SnBrF (Pnma) was studied in r2SCAN+rVV10, where its E_f equals -1.66 eV/atom.
Within DFT (PBE), barium zirconium borate (R-3c) is found to have a D_calc of 4.26 g/cc, an energy relative to competing phases of -24 meV atom⁻¹ and a cohesion energy of 6.87 eV/atom.
Within r2SCAN+rVV10, MnTl₂GeTe₄ (I-42m) is found to have a D_calc of 7.01 g/cc, an energy relative to competing phases of -13 meV atom⁻¹ and a cohesion energy of 3.12 eV/atom.
LiNaP₂O₆ (P1) was studied in hybrid DFT (HSE06), where its V/N equals 14.4 A^3/atom.
Measurements on unstrained Pt (fcc, Fm-3m) find a resistivity of 9.8 μΩ cm (273 K). platinum (ε_biax = -3% in the (001) plane) was studied in DFT (r2SCAN), where its bulk resistivity at room temperature equals 10.0 μΩ·cm.
Within hybrid DFT (HSE06), Ti₃Ca₂O₈ (Cmm2) is found to have a computed minimum direct band gap of 4.67 eV.
Within DFT (PBE), FeCaSi (P4/nmm) is found to have a V/N of 18.8 A^3/atom.
chalcopyrite AGSe (element: Ag) was studied in r2SCAN, harmonic, where its RMS displacement of Ag along one axis at 298 K (r2SCAN) equals 0.182 angstrom.
Within VASP (PBE), the calcium–phosphorus pair in a film of Ga₂₅In₁₁N₃₆ that is 10 nm thick is found to have an energy of the defect level above the VB edge of 0.5855 eV, a log10 SRH carrier lifetime of -4.70 s and a η_IQE at 1000 A cm⁻² of 53.2 %.
Within hybrid DFT (HSE06), AgCsF₆ (R-3) is found to have a computed energy gap of 3.70 eV.
AcRbS₂ (R-3m) was studied in DFT (PBE), where its D_calc equals 4.69 g/cc, its energy relative to competing phases equals -136 meV atom⁻¹ and its cohesion energy equals 4.54 eV/atom.
Within DFT (r2SCAN), BaSrBi (I4/mmm) is found to have a bulk modulus B of 25 GPa.
Experimentally, CuAlO2 (delafossite, R-3m) at ambient pressure has a = 2.86 Å. Experimentally, CuAlO2 (rhombohedral, R-3m) at ambient pressure has a density of 5.104 g/cm³ (X-ray). Within DFT (PBEsol), delafossite cuprous aluminate (R-3m) (16 GPa) is found to have a cell parameter a of 2.758 angstrom, a cell length c of 16.71 angstrom, a D_calc of 5.543 g/cc, an average nearest-neighbour interatomic distance of 1.831 angstrom, a shortest Cu–neighbor distance in the first coordination shell of 1.820 angstrom and a distance from Cu to its farthest first-shell neighbor of 1.820 angstrom.
In the lab, unstrained C (diamond, Fd-3m) shows a band gap of 5.5 eV (300 K). Within GFN1-xTB (tight binding), diamond (carbon) (+2% biaxial strain in (001), no Poisson relaxation) is found to have a computed energy gap of 5.47 eV.
La₃S₃Cl (R3c) was studied in DFT (r2SCAN), where its total magnetic moment per atom equals 0.00 μB/atom.
Within DFT (r2SCAN), Sn substituting for Sb in SbFeO3 (R3c) (1 in 6) (remark: doubtful) is found to have a total spin magnetic moment of the cell of 0.122 μ_B and a maximum spin magnetic moment on a single atom of 3.930 μ_B.